Formula & Space group & Method & Volume per atom [A^3/atom] \\
\hline
KN$_6$Sr$_2$TaTi$_2$ & P4/nmm & DFT (r2SCAN) & 15.3 \\
hafnium nitride Hf$_4$N & Cmmm & r²SCAN+rVV10+SOC & 18.3 \\
Mg11As4Se5 & I-4m2 & DFT (r2SCAN) & 25.1 \\
CHfN$_2$Nb$_2$ & I4mm & HSE12s+SOC & 11.1 \\